Calculated properties

crystal  space group  system  theory  result  experimental value
Zn2Co5FeB2  P4/mbm, no. 127  -  r2SCAN  energy above the convex hull 141 meV atom⁻¹; cohesive energy per atom 4.40 eV/atom; DOS(EF) 0.45 per eV per atom; band-structure Sommerfeld coefficient γ_band 10.5 mJ/(mol K²); volumetric mass density 8.19 g cm⁻³  -
W3Ti(010) surface  Immm, no. 71  6.6 Å film  PBEsol+DMFT  electronic heat capacity coefficient 10.804 mJ/(mol K²)  -
Mg2IrIn  P4/mmm  -  r2SCAN  energy above the convex hull 73 meV atom⁻¹; cohesive energy per atom 3.54 eV/atom; DOS(EF) 0.30 per eV per atom; band-structure Sommerfeld coefficient γ_band 2.88 mJ/(mol K²); volumetric mass density 8.05 g cm⁻³; formation energy with SOC -0.292 eV/atom  -
AlGa4Ag3La2  P-4m2, no. 115  -  r2SCAN  energy above the convex hull 51 meV atom⁻¹; cohesive energy per atom 3.62 eV/atom; DOS(EF) 0.40 per eV per atom; band-structure Sommerfeld coefficient γ_band 9.4 mJ/(mol K²); volumetric mass density 7.20 g cm⁻³  -
Ni6MoTa  Pmm2, no. 25  -  r2SCAN  energy above the convex hull 0.0 meV atom⁻¹; cohesive energy per atom 5.39 eV/atom; DOS(EF) 0.66 per eV per atom; band-structure Sommerfeld coefficient γ_band 12.40 mJ/(mol K²); volumetric mass density 11.1 g cm⁻³; formation energy with SOC -0.200 eV/atom  -
Sc4P3S  Pm-3m, no. 221  -  r2SCAN  average linear thermal expansion coefficient at 300 K 9.782 ×10⁻⁶ K⁻¹; Grüneisen constant γ at 300 K 1.547; constant-pressure heat capacity at 300 K 180.56 J/(mol K); entropy (298.15 K) 187.76 J/(mol K)  -
Ca3N2  Ia-3  -  r2SCAN  vibrational entropy at 50 K 4.5 J/(mol K); vibrational entropy at 100 K 24.0 J/(mol K); vibrational entropy at 200 K 72.0 J/(mol K); vibrational entropy at 298 K 112.0 J/(mol K); vibrational entropy at 600 K 192.0 J/(mol K); vibrational entropy at 1000 K 254.0 J/(mol K)  standard entropy = 25 cal/(mol K) (298 K)
WRu4NiAl2  R-3m  +2.4% biaxial strain in the (10-10) plane, other dimensions held  PBEsol+DMFT  electronic heat capacity coefficient 17.696 mJ/(mol K²)  -
Al5O8  P63mc  -  r2SCAN  constant-volume heat capacity at 50 K 8 J/(mol K); constant-volume heat capacity at 100 K 47 J/(mol K); constant-volume heat capacity at 200 K 148 J/(mol K); constant-volume heat capacity at 298 K 216 J/(mol K); constant-volume heat capacity at 600 K 290 J/(mol K); constant-volume heat capacity at 1000 K 311 J/(mol K)  -
Ni2GeSe3  Imm2, no. 44  -  r2SCAN  energy above the convex hull 137 meV atom⁻¹; cohesive energy per atom 3.67 eV/atom; DOS(EF) 0.59 per eV per atom; band-structure Sommerfeld coefficient γ_band 8.28 mJ/(mol K²); volumetric mass density 5.80 g cm⁻³  -
Pt4CeCa  F-43m, no. 216  -  r2SCAN  energy above the convex hull 0.0 meV atom⁻¹; cohesive energy per atom 5.89 eV/atom; DOS(EF) 1.04 per eV per atom; band-structure Sommerfeld coefficient γ_band 14.64 mJ/(mol K²); volumetric mass density 13.92 g cm⁻³; formation energy with SOC -1.066 eV/atom  -
CoMnB3  Cmcm, no. 63  -  r²SCAN, harmonic, at constant volume  r²SCAN-calculated harmonic lattice heat capacity Cv at 298 K 83.5 J/(mol K)  -
PdAs  Pnma, no. 62  -  r2SCAN  energy above the convex hull 65 meV atom⁻¹; cohesive energy per atom 3.78 eV/atom; DOS(EF) 0.45 per eV per atom; band-structure Sommerfeld coefficient γ_band 2.10 mJ/(mol K²); volumetric mass density 8.70 g cm⁻³  -
orthorhombic Ca3AsN  -  -  r²SCAN, harmonic, at constant volume  r²SCAN-calculated harmonic lattice heat capacity Cv at 298 K 112.0 J/(mol K)  -
Rh7Yb4As6  Im-3m, no. 229  -  r2SCAN  energy above the convex hull 0.0 meV atom⁻¹; cohesive energy per atom 4.73 eV/atom; DOS(EF) 1.45 per eV per atom; band-structure Sommerfeld coefficient γ_band 58.0 mJ/(mol K²); volumetric mass density 10.73 g cm⁻³; formation energy with SOC -1.021 eV/atom  -
Au2RhMg5  Pbam, no. 55  -  r2SCAN  energy above the convex hull 26 meV atom⁻¹; cohesive energy per atom 3.10 eV/atom; DOS(EF) 0.28 per eV per atom; band-structure Sommerfeld coefficient γ_band 5.28 mJ/(mol K²); volumetric mass density 7.37 g cm⁻³; formation energy with SOC -0.499 eV/atom  -